Calculated properties

According to DFT-r2SCAN, MoO3 (Pc) has an electron effective mass of 1.30 m_e.

At the a dielectric-dependent hybrid+SOC level, BaTiO3/K0.5Ag0.5Ta0.5Nb0.5O3 on a (001) K0.5Ag0.5Ta0.5Nb0.5O3 substrate shows a hole barrier from the first layer into the second of 0.003 eV, a calculated first layer's gap of 3.199 eV and a calculated second layer's gap of 3.114 eV.

According to DFT-r2SCAN, Nb2SbO7F (Cmmm, #65) has a gap slope with pressure of 48.9 meV/GPa, a calculated gap slope with log volume of -10.9 eV, a calculated least direct gap slope with log volume of -11.2 eV and a hydrostatic bulk modulus of 223 GPa.

According to DFT-r2SCAN, Tl2SiF6 (thallium fluorosilicate) (Fm-3m, #225) has an isochoric specific heat at 298 K of 0.329 J/(g K).

According to DFT-r2SCAN, Ga3NAs2 (P3m1, #156) has a lowest optical phonon at the zone centre (negative if imaginary) of 58.04 cm⁻¹.

At the r2SCAN+rVV10 level, Bi4La5Te (Immm, #71) shows a states at the Fermi level of 0.29 per eV per atom.

At the DFT-r2SCAN level, GaAsSe (Pnma, #62) shows a bulk modulus of 29 GPa.

According to DFT-r2SCAN, RhLaGe3 (I4mm, #107) has a mean Bader charge (La) of 1.57 e, a mean Bader charge (Rh) of -0.91 e and a mean Bader charge (Ge) of -0.22 e.

At the r2SCAN+rVV10 level, In2ZnTe2Se2 (C2, #5) shows an elastic constant (C46) of 0.2 GPa.

At the PBEsol+DMFT level, Al3Cr4 (I4/mmm, #139) (+1.6% biaxial strain in the (001) plane, other dimensions held) shows a largest lasting moment of a d shell in the paramagnet of 0.485 μB, a largest instantaneous moment of a d shell of 2.085 μB and a mass enhancement of the quasiparticles of 1.458.

According to r2SCAN+rVV10, Al4As2Se3 (R-3m) has a density of 4.09 g/cm³, an energy above competing phases of 118 meV/atom and a cohesive energy of 3.95 eV/atom.

At the DFT-r2SCAN level, Mn2NiSr8N8 (C2/m, #12) shows an elastic constant (C44) of 35.8 GPa, an elastic constant (C55) of 28.3 GPa, an elastic constant (C66) of 35.5 GPa, an elastic constant (C15) of 15.9 GPa, an elastic constant (C25) of -2.1 GPa and an elastic constant (C35) of 7.9 GPa.